Sr2RuTaO6 (space group C2/m), (31-2) face by r²SCAN -> γ_surf 1.50 J/m2
Sn4Se3S (space group R3m), (11-20) surface by r²SCAN (remark: perhaps lowered by a distortion) -> γ_surf 0.12 J/m2
BaY2O2 (space group I4/mmm), (001) face by r2SCAN+rVV10 -> γ_surf 0.75 J/m2
Ta3W4 (space group I4/mmm), (001) face, 11.3 Å slab by GGA-PBEsol -> γ_surf 3.57 J/m2
BeO (space group P6_3/m), (0001) face, 8.3 Å slab by SCAN (remark: doubtful: it includes the strain energy of another functional's geometry) -> γ_surf 1.37 J/m2
LuCuZnAs2 (space group P3m1), (01-12) surface by r²SCAN -> γ_surf 0.69 J/m2
CeRu2Si2 (space group I4/mmm), (101) face, top layer Si, then Ru by r²SCAN -> γ_surf 2.23 J/m2
NiAs-type IrSb, (11-20) face by r²SCAN -> γ_surf 1.16 J/m2
MnCoAl2 (space group P4/mmm), (110) face by r²SCAN -> γ_surf 1.98 J/m2
Zr3SnO8 (space group P1), (001) face by r²SCAN -> γ_surf 1.37 J/m2
CaMn2P2 (space group P-3m1), (01-12) face by r²SCAN -> γ_surf 1.22 J/m2
orthorhombic CsPbBr3, (001) face by r2SCAN+rVV10 -> γ_surf 0.22 J/m2
Na4TlI5 (space group Immm), (010) surface, 9.9 Å film by MS-B86bl (remark: doubtful: it includes the strain energy of another functional's geometry) -> γ_surf 0.04 J/m2
Ti4SnC2P (space group P-6m2), (11-20) surface, 6.3 Å film by LDA (remark: doubtful: it includes the strain energy of another functional's geometry) -> γ_surf 2.57 J/m2
RhCoCuAl3 (space group Amm2), (010) face, 4.1 Å slab by LDA (remark: doubtful: it includes the strain energy of another functional's geometry) -> γ_surf 2.10 J/m2
Li2UCl6 (space group P-31m), (0001) face by r²SCAN (remark: may be polar) -> γ_surf 0.41 J/m2